Simulation summary

We ran DFT (PBEsol) on Mg$_{3}$Zn$_{3}$Se$_{5}$Te (P3m1) and found that its elastic constant C13 is 34.51 GPa, its elastic constant C33 is 90.71 GPa, its elastic constant C44 is 15.50 GPa, its Poisson's ratio (Hill average) is 0.339, its longitudinal speed of sound in a polycrystal is 4.223 km/s and its transverse speed of sound in a polycrystal is 2.085 km/s.
When the cerium platinum phosphide CePt$_{4}$P$_{2}$ (Pnma) is calculated with r2SCAN meta-GGA, the states at the Fermi level is 0.48 per eV per atom.
When CsAgF2 (R-3m) is calculated with r2SCAN meta-GGA, the energy of formation is -1.9 eV per atom.
We ran r2SCAN meta-GGA on Sc2ZnSe (Cmcm) and found that its unscreened plasma energy of free electrons is 3.21 eV, its least unscreened plasma energy over polarisations is 2.82 eV, its lowest plasmon is 15.87 eV, its plasmonic quality −ε1/ε2 at 633 nm is 0.32, its sunlight absorbed by an opaque piece is 47 % and its daylight through a 10 nm film is 50 %.
When the lanthanum rhodium indium silicide La$_{3}$RhIn$_{3}$Si$_{2}$ (P-62m) is calculated with r2SCAN meta-GGA, the field gradient Vzz (La) is -3.14 ×10²¹ V/m², the field gradient's asymmetry (La) is 0.45, the quadrupole coupling size (La) is 15.6 MHz, the highest NQR line (La) is 3.28 MHz, the field gradient Vzz (Rh) is 4.97 ×10²¹ V/m² and the field gradient's asymmetry (Rh) is 0.00.
When amorphous SiO$_{2}$-Al$_{2}$O$_{3}$-SrO (molar ratio 75.7:8.1:16.2) is calculated with r²SCAN+rVV10 (remark: a learned potential made the glass), the density is 2.68 g/cm³.
When C$_{4}$H$_{3}$BrN$_{2}$O (P2$_{1}$/c) is calculated with r²SCAN+rVV10, the field gradient Vzz (O) is -13.8 ×10²¹ V/m², the field gradient's asymmetry (O) is 0.47, the quadrupole coupling size (O) is 8.53 MHz, the highest NQR line (O) is 2.46 MHz, the field gradient Vzz (Br) is 80.9 ×10²¹ V/m² and the field gradient's asymmetry (Br) is 0.04.
We ran r2SCAN meta-GGA on tungsten on the titanium site (W$_{Ti}$) in HfTiZn$_{2}$ intermetallic (P4/mmm) (substitution level 1/8) and found that its lattice constant a is 3.198 Å, its lattice constant c is 6.396 Å, its mean distance from the doped site to its 8 nearest neighbours is 2.738 Å and its change in volume per atom is -0.296 %.
We ran r2SCAN meta-GGA on RhGa3 (P42/mnm) and found that its electrons per atom (filled shells, Rh 4d) is 8.4, its band centre from the Fermi level (filled shells, Rh 4d) is -3.78 eV, its electrons per atom (filled shells, Ga 4s) is 1.1, its band centre from the Fermi level (filled shells, Ga 4s) is -6.83 eV, its electrons per atom (filled shells, Ga 4p) is 1.9 and its band centre from the Fermi level (filled shells, Ga 4p) is -4.15 eV.
When Be$_{4}$Te$_{3}$Se (P-4m2) is calculated with r2SCAN meta-GGA, the net moment is 0.0 μB per atom.
When Sr$_{2}$AgCu$_{2}$V$_{3}$O$_{12}$ (C2/c) is calculated with r²SCAN+U, the energy of formation is -2.1 eV per atom.
When UFe2Si2 (I4/mmm) is calculated with r2SCAN meta-GGA (remark: doubtful), the volume is 15 Å³ per atom.
When BaLaIn2Sn2 (P-3m1) is calculated with r2SCAN meta-GGA, the field gradient Vzz (Ba) is 4.09 ×10²¹ V/m², the field gradient's asymmetry (Ba) is 0.00, the quadrupole coupling size (Ba) is 23.3 MHz, the highest NQR line (Ba) is 11.7 MHz, the field gradient Vzz (La) is 4.12 ×10²¹ V/m² and the field gradient's asymmetry (La) is 0.00.
When the nickel hafnium oxide Ni$_{3}$HfO$_{5}$ (Cm) is calculated with r²SCAN+U, the net moment is 0.0 μB per atom.
We ran r2SCAN meta-GGA on molybdenum on the zirconium site (Mo$_{Zr}$) (14-fold site) in Zr$_{3}$GeN (Cmcm) (substitution level 1/18) and found that its substitution energy is 1.8 eV.
We ran r²SCAN+rVV10 on K2La2USe6 (C2/m) and found that its mean electron mass is 47.00 electron masses.
When the barium chromium nitride Ba$_{5}$CrN$_{5}$ (C2/m) is calculated with HSE06 hybrid DFT, the computed band gap is 0.5 eV.
We ran r²SCAN+rVV10 on BaLaS2 (P63/mmc) and found that its elastic constant (C11) is 98.3 GPa, its elastic constant (C12) is 39.3 GPa, its elastic constant (C13) is 47.0 GPa, its elastic constant (C33) is 106 GPa and its elastic constant (C44) is 46.9 GPa.
We ran r2SCAN meta-GGA on VCrNiPt (Pmmm) and found that its shear modulus is 110 GPa, its Young's modulus is 274 GPa, its Poisson ratio is 0.25, its density is 11.4 g/cm³, its hydrostatic bulk modulus is 179 GPa and its universal anisotropy index is 0.83.
We ran r²SCAN+rVV10 on the (001) surface of SrAu$_{2}$SiTe$_{4}$ (I222) (terminated by 2 Te over SrAu$_{2}$Si, from the bulk band edges) and found that its surface electron affinity is 4.8 eV.
When titanium dioxide (101) (I4$_{1}$/amd) on top of silica(10-10) (P3$_{2}$21) is calculated with r²SCAN+rVV10 with HSE06 band edges, the valence offset (film less substrate) is 0.366 eV and the conduction offset (film less substrate) is -3.91 eV.
When zinc on the silicon site (Zn$_{Si}$) (site 2 of 3) in lanthanum vanadium platinum silicide La$_{2}$VPt$_{3}$Si$_{4}$ (P-4m2) (substitution level 1/16) is calculated with DFT (PBEsol), the density of states within about 0.4 eV of the Fermi level is 0.599 states/eV per atom, the spin polarisation near the Fermi level is 14.47 % and the largest spin moment on one atom is 1.091 μB.
When rock-salt NaF (Fm-3m) is calculated with OFR2, the energy of formation is -2.7 eV per atom. Experimentally, NaF (Fm-3m) has a formation enthalpy of -576.5 kJ/mol (rocksalt, 298 K).
When a platinum(100) (Fm-3m)/thorium oxysulfide (001) (P4/nmm) junction is calculated with r²SCAN+rVV10, the shortest distance across is 2.35 Å and the interface dipole is 0.784 eV.
We ran r²SCAN with HSE06 band edges on a tin antisite on the vanadium site (Sn$_{V}$) in strontium tin vanadium oxide SrSnV$_{2}$O$_{8}$ (C2/c) and found that its unpaired electrons (charge +2) is 1, its unpaired electrons (charge +1) is 0.00, its unpaired electrons (charge 0) is 1 and its unpaired electrons (charge -1) is 0.00.
When Ta2NbAu (Cmmm) is calculated with r2SCAN meta-GGA, the field gradient Vzz (Ta) is -9.22 ×10²¹ V/m², the quadrupole coupling size (Ta) is 707 MHz, the highest NQR line (Ta) is 151 MHz, the field gradient Vzz (Nb) is -3.34 ×10²¹ V/m² and the field gradient's asymmetry (Nb) is 0.18.
When MgSnTeO6 (P-31c) is calculated with r²SCAN + spin-orbit coupling, the valence spin splitting is 0.00 meV, the valence spin splitting coefficient α is 0.00 eV Å, the conduction spin splitting is 0.00 meV and the conduction spin splitting coefficient α is 0.00 eV Å.
We ran r2SCAN meta-GGA on the calcium gallium phosphide Ca$_{3}$Ga$_{2}$P$_{4}$ (Pnnm) (temperature: 600 K) and found that its cubic forces at classical thermal displacements percent of harmonic is 27, its four phonon percent of heat carrying phonons scattering is 14 and its tunnelling percent of conductivity is 16.
When an yttrium disilicide (10-11) (P6/mmm)/nickel monosilicide (001) (Pnma) junction is calculated with r²SCAN+rVV10, the work of separation is 2.20 J/m², the shortest distance across is 2.32 Å and the contact potential is -0.530 eV.
We ran MACE-MPA-0 (machine-learned potential) on W$_{5}$Nb$_{4}$ intermetallic (C2/m) and found that its energy of formation is -0.1 eV per atom.
We ran r²SCAN with HSE06 band edges on Cl on S's site in Ag3Cu3P2S8 (P1) (site 1a at 0.4 0.5 0.78, in the growth that favours it most) and found that its formation energy with Fermi level in mid gap is 1.25 eV.
We ran optB88-vdW on Hf$_{3}$NbCN$_{2}$ (I4mm) and found that its computed band gap is 0.0 eV.